First-principles data

With r2SCAN, we obtain for orthorhombic Li<sub>5</sub>Pd<sub>3</sub> (Cmmm) a unit cell volume of 215.5 Å³ and a number of formula units Z of 2.
Calculations on tetragonal MoCrBH (P4/mbm) with r2SCAN yield a unit cell volume of 139.2 Å³ and a number of formula units Z of 4.
Calculations on Cu2Co7O9 (C2/m) with r²SCAN+U yield a unit cell volume of 352.1 Å³ and a number of atoms in the cell of 36.
Calculations on hexagonal Co<sub>6</sub>In<sub>2</sub>SnSb (P-6m2) with PET-OMat-S (machine-learned potential) yield a unit cell volume of 157.5 Å³, a number of atoms in the cell of 10 and a volume per atom of 15.75 Å³.
Calculations on tetragonal Ti<sub>2</sub>Pt<sub>2</sub>Ni<sub>2</sub>InAl (P-4m2) with SevenNet-0 (machine-learned potential) yield a unit cell volume of 119.7 Å³ and a number of formula units Z of 1.
With r2SCAN, we obtain for tetragonal Fr<sub>2</sub>K<sub>2</sub>OBr<sub>2</sub> (I4/mmm) a unit cell volume (14 atoms) of 518.0 Å³ and a volume per atom of 37.00 Å³.
With r2SCAN, we obtain for Hf6Hg4Bi2N3 (C2/m) a unit cell volume (Z = 2) of 564.9 Å³.
With r2SCAN, we obtain for tetragonal CdPt<sub>5</sub>Pd<sub>2</sub> (I4/mmm) a unit cell volume (Z = 2) of 248.7 Å³ and a volume per atom of 15.55 Å³.
Calculations on NiPt3Si8 (Pm-3m) with SCAN+rVV10 yield a unit cell volume of 179.5 Å³ and a number of formula units Z of 1.
Calculations on monoclinic TaNbSe<sub>5</sub> (P2/m) with PET-MAD-S 1.6 (machine-learned potential) yield a unit cell volume (14 atoms) of 426.5 Å³.
Calculations on orthorhombic LiBaBr<sub>3</sub> (Cmcm) with r2SCAN yield a unit cell volume of 585.0 Å³ and a number of atoms in the cell of 20.
With PET-OMat-S (machine-learned potential), we obtain for tetragonal BaZnGe<sub>3</sub> (I4mm) a unit cell volume (10 atoms) of 233.9 Å³.
With revPBE, we obtain for tetragonal Ru<sub>2</sub>Cu (P4/mmm) a unit cell volume of 47.70 Å³ and a number of atoms in the cell of 3.
Calculations on tetragonal RhCuAl<sub>3</sub> (I4mm) with mBEEF yield a unit cell volume of 137.0 Å³ and a number of formula units Z of 2.
With vdW-DF2, we obtain for B2 YAg a unit cell volume of 51.56 Å³ and a number of atoms in the cell of 2.
With PBEsol, we obtain for InGeP (P3m1) a unit cell volume of 147.5 Å³, a number of atoms in the cell of 6 and a volume per atom of 24.59 Å³.
Calculations on orthorhombic CoFe (Cmmm) with LDA yield a unit cell volume of 41.84 Å³, a number of atoms in the cell of 4 and a volume per atom of 10.46 Å³.
With r2SCAN, we obtain for monoclinic Mo<sub>2</sub>SbS<sub>2</sub> (C2/m) a unit cell volume (Z = 4) of 423.2 Å³.
With GFN1-xTB (tight binding), we obtain for monoclinic W<sub>2</sub>S<sub>3</sub>Se (Cm) a unit cell volume (12 atoms) of 209.3 Å³.
With MACE-MPA-0 (machine-learned potential), we obtain for alpha-lead fluoride (Pnma) a unit cell volume of 202.5 Å³ and a number of formula units Z of 4.
With r2SCAN, we obtain for orthorhombic BaBeO<sub>2</sub> (Cmce) a unit cell volume of 417.3 Å³, a number of formula units Z of 8 and a volume per atom of 13.04 Å³.
With PET-OMat-S (machine-learned potential), we obtain for tetragonal Co<sub>2</sub>FeZn (P4/mmm) a unit cell volume of 46.39 Å³ and a number of formula units Z of 1.
With r²SCAN+rVV10, we obtain for orthorhombic CsTlSnTe<sub>3</sub> (Cmcm) a unit cell volume of 973.2 Å³ and a number of formula units Z of 4.
With PBEsol, we obtain for orthorhombic Co<sub>4</sub>HfTiSi<sub>4</sub> (Cmmm) a unit cell volume of 254.7 Å³ and a number of formula units Z of 2.